With r²SCAN+rVV10 with HSE06 band edges, we obtain for a bismuth monovacancy in Ba2BiInS5 (Cmc2_1, no. 36) (growth conditions most conducive to defect formation) (remark: further charges may be stable) a defect formation energy at the valence band maximum (q = +3) of 0.09 eV, a defect formation energy at the valence band maximum (q = +2) of 0.53 eV, a defect formation energy at the valence band maximum (q = +1) of 0.76 eV, a defect formation energy at the valence band maximum (q = -1) of 2.84 eV and a defect formation energy at the valence band maximum (q = -3) of 4.90 eV.